Computed values

Q: What does DFT-r2SCAN give for La3Cu2Sn4 (space group C2/m)?
A: The E<sub>hull</sub> is 0.0 meV atom⁻¹, the cohesive energy is 4.34 eV/atom, the DOS at the Fermi level is 0.47 per eV per atom, the unrenormalized Sommerfeld coefficient γ<sub>0</sub> is 9.99 mJ/(mol K²), the density is 7.03 g/cm^3 and the energy of formation including the spin-orbit interaction is -0.717 eV/atom.

Task: estimate the PBEsol+DMFT result for Co<sub>2</sub>PtAl<sub>3</sub> (space group P4/mmm).
Answer: γ 5.424 mJ/(mol K²)

Task: estimate the r2SCAN+rVV10 result for amorphous Al<sub>2</sub>O<sub>3</sub>-ZnO-In<sub>2</sub>O<sub>3</sub> (molar ratio 28.9:51.9:19.3) (remark: a learned potential made the glass).
Answer: S<sub>vib</sub> at T = 300 K 2.30 k_B per atom and zero point energy E<sub>ZP</sub> 72.1 meV atom⁻¹

Q: What does DFT-r2SCAN give for MgZrRh (space group P4/nmm)?
A: The E<sub>hull</sub> is 25 meV atom⁻¹, the cohesive energy is 4.84 eV/atom, the DOS at the Fermi level is 0.49 per eV per atom, the unrenormalized Sommerfeld coefficient γ<sub>0</sub> is 3.45 mJ/(mol K²) and the density is 6.65 g/cm^3.

Q: What does DFT-r2SCAN give for Sr<sub>3</sub>Mg<sub>7</sub>Zn<sub>2</sub> (space group R-3m)?
A: The E<sub>hull</sub> is 23 meV atom⁻¹, the cohesive energy is 1.80 eV/atom, the DOS at the Fermi level is 0.61 per eV per atom, the unrenormalized Sommerfeld coefficient γ<sub>0</sub> is 17.2 mJ/(mol K²) and the density is 2.82 g/cm^3.

Task: estimate the PBEsol+DMFT result for NbPtCu<sub>4</sub> (space group F-43m).
Answer: γ 10.332 mJ/(mol K²)

Task: estimate the PBEsol+DMFT result for Pd2AgSb (space group P4/mmm) (remark: doubtful: differences from other cells or methods may come from unequal k-meshes, smearings or other settings).
Answer: γ 3.528 mJ/(mol K²)

Task: estimate the PBEsol+DMFT result for Nb<sub>2</sub>MoGa<sub>2</sub> (100) (space group P4/mbm) (t<sub>film</sub> = 10.1 Å).
Answer: γ 10.225 mJ/(mol K²)

Task: estimate the DFT-r2SCAN result for TiV3Ge2C2 (space group P3m1).
Answer: E<sub>hull</sub> 5 meV atom⁻¹, cohesive energy 5.83 eV/atom, DOS at the Fermi level 0.48 per eV per atom, unrenormalized Sommerfeld coefficient γ<sub>0</sub> 9.12 mJ/(mol K²) and density 6.35 g/cm^3

Task: estimate the DFT-r2SCAN result for YPt4In4 (space group P63/mmc).
Answer: E<sub>hull</sub> 0.0 meV atom⁻¹, cohesive energy 4.87 eV/atom, DOS at the Fermi level 0.37 per eV per atom, unrenormalized Sommerfeld coefficient γ<sub>0</sub> 7.83 mJ/(mol K²), density 12.17 g/cm^3 and energy of formation including the spin-orbit interaction -0.795 eV/atom

Q: What does DFT-r2SCAN give for amorphous Cu<sub>64</sub>La<sub>23</sub>Ti<sub>13</sub> (remark: a learned potential made the glass)?
A: The S<sub>vib</sub> at T = 300 K is 4.86 k_B per atom and the zero point energy E<sub>ZP</sub> is 24.4 meV atom⁻¹.

Q: What does r2SCAN+U give for Ca3MgFe2(CO3)6 (space group P-1)?
A: The phonon entropy at 50 K is 27 J/(mol K), the phonon entropy at 100 K is 123 J/(mol K), the phonon entropy at 200 K is 327 J/(mol K), the phonon entropy at 298 K is 495 J/(mol K), the phonon entropy at 600 K is 879 J/(mol K) and the phonon entropy at 1000 K is 1215 J/(mol K).

Task: estimate the DFT-r2SCAN result for LaMg<sub>9</sub>Pt<sub>2</sub> (space group I4<sub>1</sub>/amd).
Answer: E<sub>hull</sub> 44 meV atom⁻¹, cohesive energy 2.98 eV/atom, DOS at the Fermi level 0.58 per eV per atom, unrenormalized Sommerfeld coefficient γ<sub>0</sub> 16.4 mJ/(mol K²), density 4.87 g/cm^3 and energy of formation including the spin-orbit interaction -0.415 eV/atom

Task: estimate the PBEsol+DMFT result for TiWSi<sub>2</sub> (space group Pmn2<sub>1</sub>).
Answer: γ 3.872 mJ/(mol K²)

Q: What does DFT-r2SCAN give for La4Ga2N (space group I4/mmm)?
A: The E<sub>hull</sub> is 81 meV atom⁻¹, the cohesive energy is 4.54 eV/atom, the DOS at the Fermi level is 0.60 per eV per atom, the unrenormalized Sommerfeld coefficient γ<sub>0</sub> is 9.94 mJ/(mol K²) and the density is 5.97 g/cm^3.

Task: estimate the DFT-r2SCAN result for Y<sub>2</sub>Ru<sub>3</sub>Rh (space group R-3m).
Answer: E<sub>hull</sub> 26 meV atom⁻¹, cohesive energy 5.85 eV/atom, DOS at the Fermi level 0.79 per eV per atom, unrenormalized Sommerfeld coefficient γ<sub>0</sub> 11.16 mJ/(mol K²) and density 9.16 g/cm^3

Task: estimate the PBEsol+DMFT result for HfZrV<sub>2</sub>Se<sub>8</sub> (space group P2/m) (pressure: 2 GPa).
Answer: γ 49.42 mJ/(mol K²)

Task: estimate the PBEsol+DMFT result for Cu<sub>2</sub>NiSn (space group P4/mmm) (-1.5% strain applied along the [110] axis).
Answer: γ 4.348 mJ/(mol K²)

Q: What does r2SCAN+U give for TlFeOsO<sub>6</sub> (space group P312)?
A: The E<sub>hull</sub> is 92 meV atom⁻¹, the DOS at the Fermi level is 0.35 per eV per atom, the unrenormalized Sommerfeld coefficient γ<sub>0</sub> is 7.47 mJ/(mol K²), the density is 8.32 g/cm^3 and the energy of formation including the spin-orbit interaction is -1.184 eV/atom.

Task: estimate the DFT-r2SCAN result for Ta<sub>2</sub>MnNi<sub>9</sub> (space group P4/mmm).
Answer: E<sub>hull</sub> 26 meV atom⁻¹, cohesive energy 5.35 eV/atom, DOS at the Fermi level 0.17 per eV per atom, unrenormalized Sommerfeld coefficient γ<sub>0</sub> 4.7 mJ/(mol K²), density 11.1 g/cm^3 and energy of formation including the spin-orbit interaction -0.273 eV/atom

Q: What does DFT-r2SCAN give for chalcopyrite MgSiP<sub>2</sub>?
A: The lowest zone-center optical phonon frequency (negative if imaginary) is 133.2 cm-1, the average linear thermal expansion coefficient at 300 K is 3.170 10⁻⁶/K, the Grüneisen parameter at 300 K is 0.455, the C<sub>P</sub>(T = 300 K) is 82.80 J/(mol K) and the S at 298.15 K is 86.80 J/(mol K).

Task: estimate the DFT-r2SCAN result for V<sub>6</sub>WRu<sub>5</sub> (space group Cmmm).
Answer: E<sub>hull</sub> 20 meV atom⁻¹, cohesive energy 5.92 eV/atom, DOS at the Fermi level 0.90 per eV per atom, unrenormalized Sommerfeld coefficient γ<sub>0</sub> 25.6 mJ/(mol K²), density 10.15 g/cm^3 and energy of formation including the spin-orbit interaction -0.291 eV/atom

Task: estimate the DFT-r2SCAN result for Cr4AsP3 (space group Pmm2).
Answer: E<sub>hull</sub> 17 meV atom⁻¹, cohesive energy 3.88 eV/atom, DOS at the Fermi level 0.36 per eV per atom, unrenormalized Sommerfeld coefficient γ<sub>0</sub> 6.72 mJ/(mol K²) and density 5.19 g/cm^3

Task: estimate the r2SCAN+rVV10 result for K<sub>2</sub>CeU<sub>2</sub>S<sub>6</sub> (space group C2/m).
Answer: E<sub>hull</sub> 39 meV atom⁻¹, cohesive energy 5.24 eV/atom, DOS at the Fermi level 0.22 per eV per atom, unrenormalized Sommerfeld coefficient γ<sub>0</sub> 5.7 mJ/(mol K²), density 4.54 g/cm^3 and energy of formation including the spin-orbit interaction -1.899 eV/atom

Task: estimate the DFT-r2SCAN result for SrY<sub>3</sub>Fe (space group Pm-3m).
Answer: E<sub>hull</sub> 190 meV atom⁻¹, cohesive energy 3.58 eV/atom, DOS at the Fermi level 0.74 per eV per atom, unrenormalized Sommerfeld coefficient γ<sub>0</sub> 8.75 mJ/(mol K²) and density 4.17 g/cm^3

Task: estimate the DFT-r2SCAN result for ScPtAu<sub>2</sub> (space group I4/mmm).
Answer: E<sub>hull</sub> 47 meV atom⁻¹, cohesive energy 4.93 eV/atom, DOS at the Fermi level 0.41 per eV per atom, unrenormalized Sommerfeld coefficient γ<sub>0</sub> 3.84 mJ/(mol K²), density 15.42 g/cm^3 and energy of formation including the spin-orbit interaction -0.794 eV/atom

Q: What does DFT-r2SCAN give for Al<sub>2</sub>SiTe (space group I-42d)?
A: The lowest zone-center optical phonon frequency (negative if imaginary) is 81.41 cm-1, the average linear thermal expansion coefficient at 300 K is 4.726 10⁻⁶/K, the Grüneisen parameter at 300 K is 0.601, the C<sub>P</sub>(T = 300 K) is 88.08 J/(mol K) and the S at 298.15 K is 113.96 J/(mol K).

Task: estimate the PBEsol+DMFT result for Hf<sub>2</sub>FeSi (space group I-4m2).
Answer: γ 8.632 mJ/(mol K²)

Task: estimate the DFT-r2SCAN result for MgZn<sub>2</sub>Ga<sub>8</sub> (space group C2/m).
Answer: E<sub>hull</sub> 110 meV atom⁻¹, cohesive energy 2.42 eV/atom, DOS at the Fermi level 0.34 per eV per atom, unrenormalized Sommerfeld coefficient γ<sub>0</sub> 8.8 mJ/(mol K²) and density 6.21 g/cm^3

Q: What does r2SCAN+rVV10 give for Sc<sub>3</sub>In<sub>3</sub>HfSe<sub>8</sub> (space group R-3m)?
A: The phonon entropy at 50 K is 104 J/(mol K), the phonon entropy at 100 K is 255 J/(mol K), the phonon entropy at 200 K is 474 J/(mol K), the phonon entropy at 298 K is 615 J/(mol K), the phonon entropy at 600 K is 870 J/(mol K) and the phonon entropy at 1000 K is 1060 J/(mol K).

Task: estimate the PBEsol+DMFT result for Y<sub>3</sub>CoTe (space group P2<sub>1</sub>/m).
Answer: γ 7.345 mJ/(mol K²)

Q: What does DFT-r2SCAN give for Zn(HSO<sub>4</sub>)<sub>2</sub> (space group P2<sub>1</sub>/c)?
A: The C<sub>V</sub> at 50 K is 40 J/(mol K), the C<sub>V</sub> at 100 K is 87 J/(mol K), the C<sub>V</sub> at 200 K is 147 J/(mol K), the C<sub>V</sub> at 298 K is 188 J/(mol K), the C<sub>V</sub> at 600 K is 256 J/(mol K) and the C<sub>V</sub> at 1000 K is 289 J/(mol K).